DFT results

Ba2Sc2(B2O5)(BO3)2 in C2/c, K on Ba's site | r2SCAN with HSE06 band edges (remark: further charges may be stable) | ZPL energy for electron capture by the 0 charge state: 4.14 eV | reorganization energy for electron capture by the q = 0 defect: 1.40 eV | average phonon energy ⟨ħω⟩ for electron trapping at a defect of charge 0: 85 meV | lower limit on the Huang–Rhys factor for electron capture by a center of charge 0: 16.5 | classical nonradiative multiphonon (NMP) barrier for electron capture in charge state 0: 1.34 eV | free-to-bound emission peak (radiative electron capture, initial q = 0): 2.74 eV
Fr2RbCeCl6 in Fm-3m | r2SCAN+U | average QTAIM atomic volume of Fr: 51.2 Å³ | average QTAIM atomic volume of Rb: 26.3 Å³ | average QTAIM atomic volume of Ce: 19.6 Å³ | average QTAIM atomic volume of Cl: 40.1 Å³
BaLaCu4 in P6/mmm | HSE06 (remark: without LO-TO splitting) | highest optical phonon frequency at Γ: 151 1/cm
CoMn5(PO4)6 in P1 | r2SCAN+U | number of electrons in occupied 2p states per O atom: 5.1 | DOS-weighted average of E − E_VBM over occupied O 2p states: -3.82 eV
Nb2Se(100) [C2/m] on a CuGaS2(101) [I-42d] substrate | r2SCAN+rVV10 | shortest distance across the interface: 2.39 Å | interface dipole: -0.932 eV
tetragonal Y2FeO4 in I4/mmm, at p = 2 GPa | r2SCAN (remark: doubtful: the k-mesh, or the interpolation on it, may be too coarse) | average DOS within approximately ±0.2 eV of the Fermi level: 0.241 states/eV per atom | spin polarization near the Fermi level: -51.41 % | maximum site-projected spin moment: 3.078 μ_B
rhombohedral LiMnCl3 in R-3 | r2SCAN+U | convex hull distance ΔE_hull: 13 meV atom⁻¹ | mass density: 2.70 g/cm3
C8H4N2O2 in P21/c | optPBE-vdW | hole eff. mass (directional harmonic avg.): 2.858 m₀
hexagonal TiCo6Ge6 in P6/mmm | r2SCAN | density of states at the Fermi level: 0.40 per eV per atom
MoN2 in P63/mmc, holes | HSE06 + spin-orbit coupling | highest power factor normalised by the relaxation time at 300 K: 7.9 ×10¹⁰ W/(m K² s) | highest power factor normalised by the relaxation time at 600 K: 26 ×10¹⁰ W/(m K² s) | highest power factor normalised by the relaxation time at 900 K: 49 ×10¹⁰ W/(m K² s)
NbMoCu3Al3 in Pmm2, +1.2% uniaxial strain along [001] | HSE06 | calculated Eg: 0.0 eV
SnO(001) [P4/nmm]/Zn2SnO4(001) [Imma] [spinel (100)] heterostructure | r2SCAN+rVV10 with HSE06 band edges | valence band discontinuity ΔEv (positive if higher in SnO): 1.89 eV | conduction band discontinuity ΔEc (positive if higher in SnO): -0.685 eV
CaSnO3 in R-3 | HSE06 (remark: doubtful: it includes the strain energy of another functional's geometry) | ΔEf: -2.3 eV per atom
trigonal Hf3VP4 in P3m1, at the lattice parameters of Hf3TiP4 | PBEsol+DMFT | largest paramagnetic-state d-shell local moment at long times: 1.145 μ_B | largest equal-time local magnetic moment of any d shell: 2.164 μ_B | mass enhancement m*/m: 1.889
monoclinic La2NpHfN4 in P2/m | r2SCAN | absolute local spin moment on Np including SOC: 2.45 μ_B
SbI3/SnS vdW heterojunction | r2SCAN+rVV10 | interface binding energy: 13.62 meV/Å^2 | interfacial distance: 3.539 Å | interface dipole: -0.005 eV
orthorhombic Ca2AuZn3 in Fmmm | r2SCAN | volume-normalized absorption cross section of a small nanosphere in water (400–700 nm): 26 μm²/μm³ | volume-normalized absorption cross section of a small nanosphere in water (700–1350 nm): 3.9 μm²/μm³
cubic AgIr5S8 in F-43m | HSE06 | largest absolute integrated magnetization in any Ir atomic sphere: 0.96 μ_B
tetragonal Ti2PdAl in P4/mmm | r2SCAN | density of states at the Fermi level: 0.57 per eV per atom
Sc6MoO12 in R-3 | r2SCAN | volume per atom: 11 A^3/atom
akimotoite (MgSiO3) in R-3, O vacancy | r2SCAN with HSE06 band edges | N_unpaired (q = +2): 0.00 | N_unpaired (q = +1): 1 | N_unpaired (q = 0): 0.00 | N_unpaired (q = -1): 1 | N_unpaired (q = -2): 0.00
orthorhombic Li2CdSnS4 in Pmn21 | r2SCAN | elastic stiffness C44: 13.7 GPa | elastic stiffness C55: 14.3 GPa | elastic stiffness C66: 14.3 GPa
tetragonal Sc2Rh5GeB2 in P4/mbm | HSE06 + spin-orbit coupling | intrinsic Saa(300 K): -5 uV/K | intrinsic Saa(600 K): -9 uV/K | intrinsic Saa(900 K): -13 uV/K | Seebeck coefficient along c at zero doping and T = 300 K: -13 uV/K | Seebeck coefficient along c at zero doping and T = 600 K: -24 uV/K | Seebeck coefficient along c at zero doping and T = 900 K: -32 uV/K
Sr2SnS4(100) [Ama2] on an YAlO3(100) [Pnma] substrate | r2SCAN+rVV10 | work per unit area to separate the interface into two free surfaces: 0.785 J m⁻² | shortest distance across the interface: 2.42 Å | interface dipole: -0.625 eV
orthorhombic Zr2Al3 (111) surface in Fdd2, outermost layer Zr, subsurface Al and, on the other side, outermost layer Al, subsurface Al and Zr | r2SCAN | averaged surface energy E_surf: 1.94 J m⁻² | mean tensile surface stress τ (in-plane average): 1.7 N/m
tetragonal Zr2Ir2In in P4/mbm | r2SCAN | plasma frequency: 4.27 eV | √⟨v_F²⟩: 5.09 ×10⁵ m/s | ρ0λ product: 14.8 ×10⁻¹⁶ Ω m² | minimum plasma frequency: 4.11 eV | max. plasma freq.: 4.34 eV | ρλ product along the best axis: 13.5 ×10⁻¹⁶ Ω m²
orthorhombic TiGeSi in Imm2 | HSE06 | volume per atom: 15 A^3/atom
BaHBr in P4/nmm, holes | r2SCAN + spin-orbit coupling | thermoelectric power at 600 K and a carrier density of 1e+18 cm⁻³: 632 uV/K | thermoelectric power at 600 K and a carrier density of 1e+19 cm⁻³: 435 uV/K | thermoelectric power at 600 K and a carrier density of 1e+20 cm⁻³: 244 uV/K | thermoelectric power at 600 K and a carrier density of 1e+21 cm⁻³: 101 uV/K
Fm-3m Au(100) on I4/mmm Sr2TiO4(001) | r2SCAN+rVV10 with HSE06 band edges (remark: this method failed a lab check: a barrier's change between two metals on one substrate) | barrier height ΦBn: 1.58 eV | barrier height ΦBp: 1.95 eV
triclinic BaAg2GeTe3S in P1 | r2SCAN + spin-orbit coupling (remark: The undoped crystal's own electrons and holes change the coefficient by 10 μV/K or more up to 10¹⁹ per cm³ at 600 K and up to 10¹⁹ at 900 K, and the second set's often at heavier doping and lower temperature too. Those values, of which some even have their sign reversed, hang on the gap, and on giving electrons and holes the same relaxation time. r2SCAN usually makes a gap too narrow. HSE06 gives these bands a gap of 0.65 eV) | intrinsic charge-carrier density (ni, 300 K): 7.1e+16 per cm³ | intrinsic charge-carrier density (ni, 600 K): 2.4e+18 per cm³ | intrinsic charge-carrier density (ni, 900 K): 1e+19 per cm³
trigonal NbSn2SSe5 in P3m1 | rev-vdW-DF2 | mass density: 5.790 g/cm3 | average nearest-neighbor distance: 2.666 Å | cell parameter a: 3.709 Å | mean distance between the niobium site and the 6 closest atoms: 2.655 Å
CaMg4Rh in Pmma | r2SCAN (remark: metallic, and in good metals electrons carry most of the heat) | B/G ratio: 1.90 | longitudinal acoustic velocity: 5.03 km s⁻¹ | transverse sound velocity: 2.80 km s⁻¹ | average acoustic velocity: 3.12 km s⁻¹ | ΘD: 326 K | minimum lattice thermal conductivity κ_min: 0.73 W/m·K